[r2SCAN+U] orthorhombic RhCuO3 (space group Cmmm, no. 65): spin polarisation at the Fermi level = 100 %
[r²SCAN] LaPtO3 (space group C2/m): C44 = 105 GPa, C55 = 28.6 GPa, C66 = 22.1 GPa, C15 = 12.9 GPa, C25 = 2.6 GPa, C35 = 38.0 GPa
[DD-RSH-CAM] monoclinic ZrO2 (space group P21/c), C on Zr's site: zero-phonon energy for electron capture at a centre of charge +1 = 4.64 eV, lattice relaxation energy for electron capture by the +1 charge state = 1.48 eV, average vibrational quantum for electron capture by a centre of charge +1 = 62 meV, lower bound on the HR factor for electron capture at charge +1 = 24.0, classical ΔEb for nonradiative electron capture at charge +1 = 1.69 eV, luminescence peak if a centre of charge +1 captures an electron radiatively = 3.16 eV
[r²SCAN] PbCl2-type CaF2: rate of change of the top mode's frequency with pressure = 4.6 cm-1/GPa, Grüneisen constant of the highest-frequency vibration = 0.92, minimum mode Grüneisen parameter for frequencies at or above 50 cm-1 = 0.14, bulk modulus of elasticity = 85 GPa; vs lab value: bulk modulus 74 GPa (α-PbCl2 type, high-pressure phase, extrapolated to zero pressure)
[r2SCAN + SOC] monoclinic PdLa2S3 (space group C2/c, no. 15), conduction-band electrons: Seebeck coefficient at room temperature and a carrier concentration of 1e+18 cm⁻³ = -370 uV/K, Seebeck coefficient at room temperature and a carrier concentration of 1e+19 cm⁻³ = -183 uV/K, Seebeck coefficient at room temperature and a carrier concentration of 1e+20 cm⁻³ = -55 uV/K
[GGA-PBEsol] tetragonal GaAl4 (space group I4/m, no. 87) (remark: without LO-TO splitting): top zone-centre optical mode = 296 cm⁻¹
[r²SCAN] C40 TaSi2, dilute solid solution of yttrium (remark: it replaces Ta): enthalpy of solution at saturation = 2.24 eV, misfit volume ΔV = 11.5 Å³ per solute atom, strongest solute–vacancy binding energy among neighboring sites = 0.40 eV
[r²SCAN] hexagonal Sn2Pd3Ca (space group P6/mmm, no. 191): absorptive part of the interband relative permittivity at 3 eV = 7.9, absorptive part of the interband relative permittivity at 5 eV = 6.7
[r2SCAN with HSE06 band edges] monoclinic Ti3Bi4O12, Al replacing Ti, crystallographic site 2a located at 0.58, 0.25, 0.36 (remark: further charges may be stable): trap level Et − Ev (-/3+) = 0.59 eV, trap depth Ec − Et (-/3+) = 3.24 eV
[r²SCAN] CuAu-type PtNi: occupation n_3d per Ni atom = 8.7, barycentre of the filled part of the Ni 3d band referenced to the Fermi energy = -2.04 eV, occupation n_5d per Pt atom = 9.0, barycentre of the filled part of the Pt 5d band referenced to the Fermi energy = -3.72 eV
[r2SCAN shifted to the HSE06 gap] orthorhombic Am2InSbO7 (space group Imma, no. 74): calculated excess of the optical onset over the energy gap = 0.10 eV, direct optical absorption onset E_onset at 10 μm⁻¹ = 2.69 eV, α_direct at λ = 589 nm = 0.00 per μm, ideal PCE at 0.5 μm absorber thickness (direct transitions only) = 16.3 %
[r²SCAN] orthorhombic GaAg3Ca4 (space group Pmm2, no. 25): B0 = 38 GPa
[r²SCAN] zinc-blende GaAs (space group F-43m), Be on Ga's site next to a vacancy of As: metastable trap level Et − Ev (+/2+) = 0.25 eV, metastable trap level Et − Ev (0/+) = -0.09 eV, metastable trap level Et − Ev (-/0) = 0.88 eV
[r²SCAN] monoclinic Ge4Sn2S4TeSe (space group Cm, no. 8), (001) in-plane biaxial strain of -1% (remark: doubtful: it relaxed to a cell whose proportions differ from the given one's by over 8%): lowest zone-centre optic mode frequency (negative when imaginary) = 20.04 cm⁻¹
[r²SCAN] trigonal PtPdRh (space group P3m1, no. 156): Js = 0.41 T, spin polarisation at the Fermi level = -3 %
[r²SCAN] orthorhombic IrSrSb (space group Pnma, no. 62): unscreened free-electron (Drude) plasma energy = 3.48 eV, lowest of the three principal unscreened plasma energies = 2.81 eV, energy of the lowest-lying plasmon = 13.56 eV, plasmonic quality factor −ε1/ε2 at 633 nm = 0.17, fraction of incident sunlight absorbed by an opaque specimen = 48 %, luminous transmittance of a 10 nm thick film = 48 %
[r²SCAN] hexagonal Ga4YCa (space group P6/mmm, no. 191), (0001) facet: surface energy = 1.09 J/m2
[r2SCAN+U] tetragonal CoCd2F6 (space group P4_2/mnm, no. 136): heat of formation = -2.42 eV per atom
[r²SCAN] rhombohedral Al3MnHf2 (space group R-3m, no. 166): rigidity modulus = 99 GPa, modulus of elasticity in tension = 233 GPa
[r²SCAN] tetragonal HgO: real part of the relative permittivity at 633 nm = 8.1, ε2 at 633 nm = 6.0
[r²SCAN] tetragonal In3Ni12W (space group P4/mmm, no. 123): shortest Ni–Ni distance = 2.50 Å, minimum tungsten–nickel bond distance d_min = 2.50 Å, minimum nickel–indium bond distance d_min = 2.59 Å
[GGA-PBEsol] Ge2N2O (space group Cmc21), +1% uniaxial strain along [010]: low-frequency dielectric constant = 7.6
[r²SCAN] cubic TiRu2Ta (space group Fm-3m, no. 225): electron-phonon coupling constant λ = 0.727, electron mean free path at room temperature = 4.312 nm
[r2SCAN with HSE06 band edges] orthorhombic Sr2GeO4 (space group Fddd, no. 70), Cl replacing O: luminescence band width at room temperature for capture of a hole by the defect with charge -1 = 0.71 eV